At the MS0 level, HfSnSe3Te [#156] shows a density of electronic states g(E) within roughly 0.2 eV on either side of the Fermi level of 0.106 states/eV per atom.
According to AM05, Mg5Y3 [#139] has a density of electronic states g(E) within roughly 0.2 eV on either side of the Fermi level of 0.804 states/eV per atom.
According to DFT (LDA), Hf2CrSi6 [#21] has a density of electronic states g(E) within roughly 0.2 eV on either side of the Fermi level of 0.322 states/eV per atom.
At the mBEEF level, La2BiO2 [I4/mmm] (+1.12% shear strain between [001] and [100]) shows a density of electronic states g(E) within roughly 0.2 eV on either side of the Fermi level of 0.153 states/eV per atom.
At the DFT-HSE06 level, Zr2ZnGa5 [#65] shows a density of electronic states g(E) within roughly 0.2 eV on either side of the Fermi level of 0.348 states/eV per atom.
At the r2SCAN+SOC level, SrYAl4 [#216] (biaxial ε∥ = +1%, (110) plane) shows a density of electronic states g(E) within roughly 0.2 eV on either side of the Fermi level of 0.541 states/eV per atom, a total energy per atom referenced to zero strain of 1.950 meV/atom and an average in-plane stress (σxx + σyy)/2 (tensile > 0) of 1.402 GPa.
According to DFT-HSE06, ZrHfRu2 [Fm-3m] (on the lattice of ZrNbRu2) has a density of electronic states g(E) within roughly 0.2 eV on either side of the Fermi level of 0.146 states/eV per atom.
According to DFT (LDA), Ta2Co6B [#225] (spin-unpolarized) has a density of electronic states g(E) within roughly 0.2 eV on either side of the Fermi level of 0.759 states/eV per atom.
According to HSE12, a (110)-cut slab of Y2NiZn (approximately 10 Å thick, with Sc on the outermost Y sites) has a density of electronic states g(E) within roughly 0.2 eV on either side of the Fermi level of 0.516 states/eV per atom.
At the OFR2 level, HfZr2Ti2N5 [Immm] shows a density of electronic states g(E) within roughly 0.2 eV on either side of the Fermi level of 0.413 states/eV per atom.
According to DFT-HSE06, MgHf2Sn [P4/mmm] has a density of electronic states g(E) within roughly 0.2 eV on either side of the Fermi level of 0.598 states/eV per atom and an average electron speed at the Fermi level of 5.347 10⁵ m/s.
At the DFT-PBEsol level, FeRuPt4Ni4 [#99] ((110) biaxial strain, ε∥ = +1.5%, ε⊥ = 0) shows a density of electronic states g(E) within roughly 0.2 eV on either side of the Fermi level of 1.396 states/eV per atom, a DOS spin polarization near EF of -39.95 %, a highest spin magnetic moment among all atomic sites of 2.855 μB, a total energy per atom referenced to zero strain of 9.355 meV/atom and an average in-plane stress (σxx + σyy)/2 (tensile > 0) of 7.541 GPa.
At the rSCAN level, YAgCuSn [#216] (at the lattice parameters of YAgCuPb) shows a density of electronic states g(E) within roughly 0.2 eV on either side of the Fermi level of 0.330 states/eV per atom.
According to LAK, monoclinic WP2 (+1.8% shear deformation between [100] and [010]) has a density of electronic states g(E) within roughly 0.2 eV on either side of the Fermi level of 0.262 states/eV per atom.
At the DFT-PBEsol level, the (11-20) surface of RhCo2Ni [P3m1] (6.4 Å film) shows a density of electronic states g(E) within roughly 0.2 eV on either side of the Fermi level of 1.422 states/eV per atom, a DOS spin polarization near EF of -46.67 % and a highest spin magnetic moment among all atomic sites of 1.977 μB.
At the vdW-DF-cx level, CaAgTe2 [#123] shows a density of electronic states g(E) within roughly 0.2 eV on either side of the Fermi level of 0.507 states/eV per atom and an average electron speed at the Fermi level of 5.118 10⁵ m/s.
According to DFT-HSE06, PdAuAg2Sn6 [#3] (+1.6% [100] uniaxial strain) has a density of electronic states g(E) within roughly 0.2 eV on either side of the Fermi level of 0.337 states/eV per atom.
At the DFT (LDA) level, MgTi4InN2 [#187] shows a density of electronic states g(E) within roughly 0.2 eV on either side of the Fermi level of 0.592 states/eV per atom.
At the DFT-PBEsol level, NiSnSb [#31] shows a density of electronic states g(E) within roughly 0.2 eV on either side of the Fermi level of 0.313 states/eV per atom, a direction-averaged ωp of 4.785 eV and a bulk resistivity × MFP, directional mean of 17.12 10⁻¹⁶ Ω m².
At the DFT-r2SCAN level, Sn3Se4 [#12] shows a density of electronic states g(E) within roughly 0.2 eV on either side of the Fermi level of 0.383 states/eV per atom.
At the r2SCAN+rVV10 level, Mo2RuNi [P4/mmm] shows a density of electronic states g(E) within roughly 0.2 eV on either side of the Fermi level of 0.591 states/eV per atom and an average electron speed at the Fermi level of 5.389 10⁵ m/s.
According to DFT-r2SCAN, Rh2Pd2SbAs [#99] (+1% [110] uniaxial strain) has a density of electronic states g(E) within roughly 0.2 eV on either side of the Fermi level of 0.150 states/eV per atom, a total energy per atom referenced to zero strain of 0.868 meV/atom and a tension-positive uniaxial stress of 1.636 GPa.
According to DFT-HSE06, Ti2Ge [#139] has a density of electronic states g(E) within roughly 0.2 eV on either side of the Fermi level of 0.739 states/eV per atom.
At the optB88-vdW level, ReB2-type RuB2 shows a density of electronic states g(E) within roughly 0.2 eV on either side of the Fermi level of 0.388 states/eV per atom.